Computed values

| Crystal | Space group | Functional | Remark | Result |
|---|---|---|---|---|
| tetragonal KLiS | P4/nmm | r²SCAN+rVV10 | - | cell volume 127.0 Å³; number of atoms in the cell 6 |
| Y3Ag4Al2 | C2/m | HSE06 | - | cell volume (18 atoms) 396.6 Å³; volume per atom 22.03 Å³ |
| trigonal RuRhCo₈ | P3m1 | PBE | - | cell volume (Z = 1) 116.0 Å³; volume per atom 11.60 Å³ |
| monoclinic Mg₄S₂SeTe | Cm | MACE-MPA-0 (machine-learned potential) | - | cell volume 431.0 Å³; number of formula units Z 2 |
| orthorhombic PbO | - | r2SCAN | - | cell volume (8 atoms) 164.0 Å³ |
| hcp Zn | - | PBE | - | cell volume (2 atoms) 30.62 Å³; volume per atom 15.31 Å³ |
| monoclinic Ba₄Zn₂Bi₃P | Cm | r2SCAN | - | cell volume (20 atoms) 714.0 Å³ |
| HfZn3 | P63/mmc | r²SCAN+rVV10 | - | cell volume (8 atoms) 123.6 Å³ |
| NaCl-type HfB | - | PBE | - | cell volume (Z = 4) 113.4 Å³ |
| HgCd3S2Se2 | Cm | r2SCAN | - | cell volume 437.2 Å³; number of formula units Z 2 |
| monoclinic Sn₂Nb₂O₇ | C2/c | HSE06 | - | cell volume 674.1 Å³; number of formula units Z 4 |
| TaAg | Pm-3m | WC | - | cell volume 34.55 Å³; number of formula units Z 1 |
| cubic VS | Fm-3m | PBEsol | not the ground state | cell volume 111.8 Å³; number of formula units Z 4 |
| orthorhombic Al(HF₂)F₂ | Cccm | r2SCAN | - | cell volume 245.5 Å³; number of atoms in the cell 24 |
| tetragonal Pd₃Cu | I4/mmm | PBEsol | - | cell volume (Z = 2) 110.7 Å³ |
| orthorhombic Sc₄As₃S | Cmmm | PBEsol | - | cell volume (Z = 2) 306.2 Å³ |
| hexagonal FePd₅ | P-62m | r2SCAN | - | cell volume 87.60 Å³; number of formula units Z 1; volume per atom 14.60 Å³ |
| PdPt3Si4 | Pm | r2SCAN | - | cell volume 120.0 Å³; number of formula units Z 1; volume per atom 15.00 Å³ |
| orthorhombic RhAu₄ | Immm | r²SCAN+rVV10 | - | cell volume 164.6 Å³; number of atoms in the cell 10 |
| cubic MgIr₂In | Fm-3m | r2SCAN | - | cell volume 252.5 Å³; number of formula units Z 4 |
| SnGe | P63/mmc | PET-OMat-S (machine-learned potential) | - | cell volume (4 atoms) 101.5 Å³ |
| orthorhombic Ba₃Ho₂P₄S₁₆ | Pbcn | PBEsol | - | cell volume (Z = 4) 2402 Å³ |
| orthorhombic BiSbSe₃ | Immm | r2SCAN | - | cell volume (20 atoms) 552.3 Å³ |
| tetragonal Ti₅CN₄ | I4/mmm | PET-OMAD-S (machine-learned potential) | - | cell volume (20 atoms) 187.8 Å³ |